Computed values

Calculations on AgZn2GaSe4 (silver zinc gallium selenide) (Pc) with r²SCAN yield a unit cell volume of 380.8 Å³ and a number of formula units Z of 2.
Calculations on Sc4Pd3Sn intermetallic (R-3m) with r²SCAN yield a unit cell volume (hexagonal axes) of 456.0 Å³, a number of formula units Z of 3 and a volume per atom of 19.00 Å³.
Calculations on Cs4MgP2 (cesium magnesium phosphide) (R-3m) with HSE yield a volume of the conventional unit cell (hexagonal axes, Z = 3) of 970.7 Å³.
Calculations on TaNbPt10 intermetallic (C2/m) with r²SCAN yield a unit cell volume (24 atoms) of 373.3 Å³.
Calculations on MgGd4Co intermetallic (F-43m) with PBE+U yield a unit cell volume of 2615 Å³ and a number of formula units Z of 16.
With r²SCAN, we obtain for WC-type vanadium nitride (P-6m2) a conventional cell volume of 17.09 Å³ and a number of formula units Z of 1.
With GGA-PBEsol, we obtain for ZrSn3S5Se3 (R3m) a conventional cell volume (hexagonal axes, 36 atoms) of 875.5 Å³ and a volume per atom of 24.32 Å³.
With GGA-PBE, we obtain for β-tin Si (I41/amd) a volume of the unit cell (4 atoms) of 61.36 Å³.
Calculations on Be7Sn9As16 (beryllium tin arsenide) (I-4) with r2SCANh yield a conventional cell volume (64 atoms) of 1471 Å³.
With AM05, we obtain for Ca3La3As2PS3 (Cm) a unit cell volume of 622.6 Å³ and a number of formula units Z of 2.
Calculations on NaLi2As (sodium lithium arsenide) (R3m) with LDA yield a volume of the unit cell (hexagonal axes) of 235.6 Å³ and a number of atoms in the cell of 12.
With r²SCAN, we obtain for PaPtSn (F-43m) a unit cell volume of 298.0 Å³, a number of atoms in the cell of 12 and a volume per atom of 24.83 Å³.
Calculations on SrAu5 (P6/mmm) with PET-OMat-S (machine-learned potential) yield a unit cell volume (Z = 1) of 131.5 Å³.
Calculations on BaMg2P2O8 (P-3) with r²SCAN yield a unit cell volume (Z = 1) of 198.2 Å³.
Calculations on PdSn (Cmcm) with HSE yield a cell volume (Z = 4) of 150.8 Å³.
Calculations on In5AlP4As2 (P3m1) with GFN1-xTB (tight binding) yield a conventional cell volume of 319.9 Å³ and a number of atoms in the cell of 12.